Computed values

Cr2CoPt8 (space group C2/m); DFT-r2SCAN; total magnetic moment per formula unit: 0.00 μB
BiAc4O4Br (space group Cmmm); r2SCAN+rVV10; total magnetic moment per formula unit: 0.00 μB
In3AsSe6 (space group P-1); HSE06+D3; total magnetic moment per formula unit: 0.00 μB
Mn2Ni2IrPtAl2 (space group P-4m2); DFT-r2SCAN; total magnetic moment per formula unit: 9.72 μB
LaNiNH (space group Pmmm); DFT-r2SCAN; total magnetic moment per formula unit: 0.00 μB
chromium vanadium oxide (Cr2VO6) (space group P2_1); r2SCAN+U+rVV10; total magnetic moment per formula unit: 5.00 μB
mercury nickel oxide (HgNi6O7) (space group P-3m1); r2SCAN+U; total magnetic moment per formula unit: 0.00 μB
CuCoF3 (space group R-3c); r2SCAN+U; total magnetic moment per formula unit: 0.00 μB
barium manganese arsenide (Ba4MnAs4) (space group P4_2/nmc); r2SCAN+rVV10; total magnetic moment per formula unit: 3.00 μB
Rh3F4 (space group P-3); DFT-r2SCAN (remark: the magnetic order is undecided); total magnetic moment per formula unit: 0.62 μB
lithium iron antimonide (Li4FeSb2) (space group P-4m2); DFT-r2SCAN; total magnetic moment per formula unit: 0.00 μB
Sc-In compound Sc3In5 (space group Cmmm); DFT-r2SCAN; total magnetic moment per formula unit: 0.00 μB
Sc-Zr-Ti compound Sc3Zr5Ti (space group P-62m); DFT-PBEsol; total magnetic moment per formula unit: 0.00 μB
LiLu2PS2 (space group P-3m1); r2SCAN+rVV10; total magnetic moment per formula unit: 0.00 μB
Cr3Si-type Nb3Al; HSE06+D3; total magnetic moment per formula unit: 0.00 μB
lithium gadolinium copper telluride (LiGdCuTe4) (space group Pmm2); DFT-r2SCAN (remark: the magnetic order is undecided); total magnetic moment per formula unit: 0.00 μB
gold gallium silicide (Au2GaSi2) (space group C2/m); DFT-r2SCAN; total magnetic moment per formula unit: 0.00 μB
barium thorium gold antimonide (Ba3Th3Au6Sb8) (space group R3); r2SCAN+rVV10; total magnetic moment per formula unit: 0.00 μB
CuIn2PSe2 (space group I-4m2); HSE06+D3; total magnetic moment per formula unit: 0.00 μB
manganese palladium indium arsenide (Mn2Pd4InAs) (space group R-3m); DFT-PBEsol (remark: another spin order may be lower); total magnetic moment per formula unit: 8.47 μB
Ca2ScZrO6 (space group P21/c); DFT-r2SCAN; total magnetic moment per formula unit: 1.0 μB
platinum tungsten selenide (PtWSe4) (space group P-3m1); r2SCAN+rVV10 (remark: the magnetic order is undecided); total magnetic moment per formula unit: 0.00 μB
Pd-Be compound PdBe (space group Pnma); DFT-r2SCAN; total magnetic moment per formula unit: 0.00 μB
mercury cadmium selenide (Hg4CdSe5) (space group I-4m2); r2SCAN+rVV10; total magnetic moment per formula unit: 0.00 μB
copper zinc aluminum oxide (CuZn8Al15O32) (space group R-3m); r2SCANh (remark: the magnetic order is undecided); total magnetic moment per formula unit: 2.00 μB
CoCuIn2 (space group Imm2); DFT-r2SCAN (remark: another spin order may be lower); total magnetic moment per formula unit: 1.27 μB
WMo3N6 (space group P6322); DFT-r2SCAN; total magnetic moment per formula unit: 0.00 μB
Cu20Ge19O30 (space group P2/m); DFT-r2SCAN; total magnetic moment per formula unit: 0.00 μB
Ga4As3P (space group P-43m); DFT-r2SCAN; total magnetic moment per formula unit: 0.00 μB
LiRaPo3 (space group Cmcm); r2SCAN+rVV10; total magnetic moment per formula unit: 0.00 μB
indium zirconium selenide (InZrSe3) (space group P-3m1); r2SCAN+rVV10; total magnetic moment per formula unit: 0.00 μB
Ar2CrF10 (space group R-3m); r2SCAN+rVV10; total magnetic moment per formula unit: 0.00 μB